DFT results

Ba2MnO3 [P-3m1], at 16 GPa by LDA+U → largest spin moment on one atom 4.645 μB
SrLaVO4 [Fmm2, orthorhombic] by DFT-HSE06 → largest spin moment on one atom 1.575 μB
CoC4N2H4Br2 [Cmmm, orthorhombic] by HISS → largest spin moment on one atom 0.896 μB
CoPt9Cu2 [P4/mmm, tetragonal], neutral Pt vacancy defect (site 3 of 4), 48-atom simulation cell by DFT-r2SCAN → largest spin moment on one atom 2.322 μB
NiGeO3 [R-3], R-3 order with 25% unlike pairs by DFT-r2SCAN → largest spin moment on one atom 1.683 μB
CaNi2O5 [Pmmn], (100) surface, 8.9 Å film by r2SCAN+rVV10 → largest spin moment on one atom 0.791 μB
HfV2S6 [P-31m, trigonal] by HSE06+D3(BJ) → largest spin moment on one atom 1.045 μB
SnReF6 [R-3, rhombohedral], lattice fixed to that of PbReF6 by DFT-HSE06 → largest spin moment on one atom 2.700 μB
CsTlIn2I4 [P2/m, monoclinic], neutral In vacancy defect (site 1 of 2), 32-atom simulation cell by DFT-r2SCAN → largest spin moment on one atom 0.085 μB
RbFeO6I [P312, trigonal], pressure: 10 GPa by revPBE0 → largest spin moment on one atom 1.886 μB
double perovskite La2FeCoO6 [R-3, rhombohedral] by DFT-HSE06 → largest spin moment on one atom 4.128 μB
Cs2MgMnF6 [P4/mmm, tetragonal] by RS-DDH → largest spin moment on one atom 4.671 μB
CsReF6 [R-3m, rhombohedral] by mTASK → largest spin moment on one atom 1.921 μB
Cs2IrPdO6 [P-3m1, trigonal] by r2SCAN+D3(BJ) (remark: not the ground state) → largest spin moment on one atom 1.240 μB
alpha-oxygen (O), (100) biaxial strain, ε = -3% by rVV10+SOC → largest spin moment on one atom 0.809 μB, largest orbital moment on one atom, in size 0.001 μB
NbVN2 [Imm2, orthorhombic], (100) surface, thickness t = 5.7 Å by DFT-PBEsol (remark: doubtful) → largest spin moment on one atom 1.086 μB